At the r2SCAN level, BaFe2P2 [I4/mmm] shows a Weiss constant θ of -1460 K.
At the r²SCAN+U+rVV10 level, Na$_3$VCl$_6$ [C2, #5] shows a Weiss constant θ of -0.56 K.
According to r2SCAN, Gd(TeO3)Br [Pnma] has a Weiss constant θ of -0.71 K.